monoclinic RhTl$_{2}$Cl$_{2}$Br$_{4}$ (space group C2/m) | r2SCAN | unit-cell volume 501.8 Å³ | number of formula units Z 2
cubic UNa$_{2}$Br$_{6}$ (space group Fm-3m) | HSE06 | unit-cell volume (36 atoms) 1287 Å³ | volume per atom 35.76 Å³
M'-type TaGdO$_{4}$ | PBEsol | unit-cell volume 149.5 Å³ | number of atoms in the cell 12
zinc-blende ZnSe (space group F-43m) | r²SCAN+rVV10 | unit-cell volume (Z = 4) 180.0 Å³
In3P2As (space group C222) | GFN1-xTB (tight binding) | unit-cell volume (Z = 4) 648.7 Å³
rhombohedral AlInN$_{2}$ (space group R-3m) | r2SCAN | unit-cell volume (hexagonal axes) 125.1 Å³ | number of atoms in the cell 12
monoclinic BiMgS$_{2}$Br (space group C2/m) | HSE06 | unit-cell volume 481.8 Å³ | number of atoms in the cell 20
SrZrSe3 (space group Pnma) | SevenNet-l3i5 (machine-learned potential) | unit-cell volume 531.7 Å³ | number of formula units Z 4 | volume per atom 26.58 Å³
SnGe3Si6 (space group Imm2) | GFN1-xTB (tight binding) | unit-cell volume (20 atoms) 469.4 Å³ | volume per atom 23.47 Å³
CaLa2Ga3 (space group P4/mmm) | BEEF-vdW | unit-cell volume (Z = 1) 160.0 Å³ | volume per atom 26.66 Å³
rhombohedral Al$_{4}$C$_{3}$ | WC | unit-cell volume (hexagonal axes) 244.4 Å³ | number of formula units Z 3
rhombohedral InNi$_{2}$La (space group R-3m) | r²SCAN+SOC | unit-cell volume (hexagonal axes) 241.5 Å³ | number of formula units Z 3